Simulation summary

Q: What does MACE-MPA-0 (machine-learned potential) give for Ba$_{2}$ScNbO$_{6}$ (P4/mmm)?
A: The cell volume V (10 atoms) is 145.7 Å³.

Task: estimate the HSE06 hybrid DFT result for ordered FeAl$_{1.5}$Ga$_{0.5}$ (C2).
Answer: cell volume V 148.9 Å³ and number of atoms in the cell 12

Q: What does r²SCAN+SOC give for ZrSi2 (P21/m)?
A: The cell volume V (6 atoms) is 100.5 Å³.

Task: estimate the GGA-PBE result for Cd2SnSiO6 (R3).
Answer: cell volume V (hexagonal axes) 356.0 Å³ and number of atoms in the cell 30

Task: estimate the GGA-PBEsol result for otavite (cadmium carbonate).
Answer: cell volume V (hexagonal axes) 344.7 Å³ and number of formula units Z 6

Q: What does optPBE-vdW give for Ni2W2Si3Ge (P4mm)?
A: The cell volume V (8 atoms) is 108.6 Å³.

Q: What does r²SCAN+rVV10 give for Co$_{2}$PtNi$_{2}$Al$_{5}$ (P4/mmm)?
A: The cell volume V (Z = 1) is 120.0 Å³.

Q: What does r2SCAN meta-GGA give for Hf2Nb2C3N (Pmmm)?
A: The cell volume V (8 atoms) is 93.50 Å³.

Task: estimate the r2SCAN meta-GGA result for α-zirconium monosilicide.
Answer: cell volume V (Z = 4) 141.3 Å³

Task: estimate the r²SCAN+rVV10 result for Pb$_{2}$Re(CN)$_{5}$ (Imm2).
Answer: cell volume V (26 atoms) 522.9 Å³ and volume per atom 20.11 Å³

Task: estimate the GGA-PBEsol result for Y$_{2}$ZnAl$_{6}$ (C2/m) (remark: doubtful: it relaxed to a cell whose proportions differ from the given one's by over 8%).
Answer: cell volume V (18 atoms) 337.8 Å³

Task: estimate the r2SCAN meta-GGA result for TiV$_{2}$Sb (P4$_{2}$/mmc).
Answer: cell volume V (Z = 2) 128.9 Å³ and volume per atom 16.11 Å³